| Compound | Space group | Functional | e-ph coupling parameter for 0.05 doped holes per atom using the r²SCAN functional | Allen–Dynes log-average phonon frequency (0.05 holes/atom, r2SCAN) [meV] | r2SCAN superconducting transition temperature from anisotropic theory with 0.05 holes per atom [K] | Superconducting T_c at 0.05 holes/atom (r2SCAN) [K] |
|---|---|---|---|---|---|---|
| trigonal CaMg2As2 | P-3m1, #164 | r²SCAN | 0.151 | 18.2 | 0.0 | 0.0 |